crystal; space group; method; result
Ag₈Au₄Ge; Pm; r²SCAN; ρλ product along the least favorable axis 20.1 ×10⁻¹⁶ Ω m²
Ca₃Pt₂Zn₄; C2/m; r²SCAN; ρλ product along the least favorable axis 22.9 ×10⁻¹⁶ Ω m²
Ba₂Pd₃As; Pmm2; r²SCAN; ρλ product along the least favorable axis 82.1 ×10⁻¹⁶ Ω m²
CaIrInSn; C2/m; r²SCAN; ρλ product along the least favorable axis 27.0 ×10⁻¹⁶ Ω m²
CaLaIn₂; P4/mmm; r²SCAN; ρλ product along the least favorable axis 22.8 ×10⁻¹⁶ Ω m²
Sc4Co3Au; P4/mmm; r²SCAN; ρλ product along the least favorable axis 77.9 ×10⁻¹⁶ Ω m²
NbFe₄B₂; Cmmm; r²SCAN; "ρλ product along the least favorable axis 16.3 ×10⁻¹⁶ Ω m²; spin polarization of the current 50 %"
Sc₃Pt₂Au₃; P6̄2m; r²SCAN; ρλ product along the least favorable axis 16.6 ×10⁻¹⁶ Ω m²
La2Ir4GeSb3; P-4m2; r²SCAN; ρλ product along the least favorable axis 39.8 ×10⁻¹⁶ Ω m²
Mg3Ga12Sn; P4/mmm; r²SCAN; ρλ product along the least favorable axis 10.8 ×10⁻¹⁶ Ω m²
Ca₂Pd₂Bi₃; C2/m; r2SCAN+rVV10; ρλ product along the least favorable axis 26.9 ×10⁻¹⁶ Ω m²
La₂PtTe; R3m; r2SCAN+rVV10; ρλ product along the least favorable axis 171 ×10⁻¹⁶ Ω m²
CoPt₉Ga₂; P4/mmm; r²SCAN; "ρλ product along the least favorable axis 13.2 ×10⁻¹⁶ Ω m²; spin polarization of the current 7 %"
Ca4AlSn3; Pmm2; r²SCAN; ρλ product along the least favorable axis 200 ×10⁻¹⁶ Ω m²
Ag₂ScSn₃Se₆; C2/m; r²SCAN; ρλ product along the least favorable axis 56.2 ×10⁻¹⁶ Ω m²
SmCo₂In; Pmma; r²SCAN; ρλ product along the least favorable axis 41.2 ×10⁻¹⁶ Ω m²
Ti₂Pd₂Cu₂InGa; P4̄m2; r²SCAN; ρλ product along the least favorable axis 21.5 ×10⁻¹⁶ Ω m²
Sr₂RhSi; R3m; r2SCAN+rVV10; ρλ product along the least favorable axis 55.4 ×10⁻¹⁶ Ω m²
LaNiAl₄; Cmcm; r²SCAN; ρλ product along the least favorable axis 30.9 ×10⁻¹⁶ Ω m²
La₅Sc₄In₄; I4/m; r²SCAN; "ρλ product along the least favorable axis 74.4 ×10⁻¹⁶ Ω m²; spin polarization of the current 65 %"
Mg₂CuAu₈; Immm; r²SCAN; ρλ product along the least favorable axis 15.6 ×10⁻¹⁶ Ω m²
CaCoGa3; C2/m; r²SCAN; "ρλ product along the least favorable axis 37.7 ×10⁻¹⁶ Ω m²; spin polarization of the current 77 %"
ScIrSn; P6̄2m; r²SCAN; ρλ product along the least favorable axis 23.4 ×10⁻¹⁶ Ω m²
La2PdSn8; P4/mmm; r²SCAN; ρλ product along the least favorable axis 18.6 ×10⁻¹⁶ Ω m²